formula	space group	functional	remark	total magnetic moment [μB per formula unit]
Bi3InTe6	R3m, rhombohedral	r²SCAN+rVV10	-	0.00
CaBeBCN	P4/mbm	DFT-r2SCAN	-	0.00
Y2Zr3Ge4	P21/c, monoclinic	DFT-r2SCAN	-	0.00
Na2Si(BO3)2	R-3m, rhombohedral	r²SCAN+rVV10	-	0.00
SrPa9O20	P-1, triclinic	DFT-r2SCAN	-	7.00
La2OCl4	P21/m	DFT-r2SCAN	-	0.00
TiMo2IrO8	P2/m, monoclinic	TPSS	another spin order may be lower	2.99
Li3TlPa2Se6	C2/m, monoclinic	r²SCAN+rVV10	-	0.00
Fr2Cr3Se6	C2/m, monoclinic	r²SCAN+rVV10	-	8.15
Y2AlFeI2	Cm, monoclinic	r²SCAN+D3(BJ)	another spin order may be lower	1.24
VS2 (vanadium disulfide)	P63/mmc, hexagonal	HSE06+D3	-	0.00
Co2TeSe	Pmmn, orthorhombic	r²SCAN+rVV10	-	0.00
PbBi3	R-3m, rhombohedral	r²SCAN+D4	-	0.00
CaMg4Pd2	P42/mnm, tetragonal	DFT-r2SCAN	-	0.00
NaCoS2	Fd-3m, cubic	DFT-r2SCAN	-	0.00
CsLiZnO2	I-4m2, tetragonal	r²SCAN+rVV10	-	0.00
Ca3BiI3	Pmmm	r²SCAN+rVV10	-	0.00
CuCoO2	P42/mmc, tetragonal	r²SCAN+U	-	0.00
Ba3Zn4	Cmcm, orthorhombic	r²SCAN+rVV10	-	0.00
Eu9MgB20O41S2	P63/m, hexagonal	DFT-PBEsol	-	57.00
Mn5O8	R-3m, rhombohedral	DFT-r2SCAN	-	1.00
NaPtGa	Pnma, orthorhombic	DFT-r2SCAN	-	0.00
Mn8Si	P21/m, monoclinic	DFT-r2SCAN	-	1.12
RbLiNp2S4	Cmcm	DFT-r2SCAN	-	0.00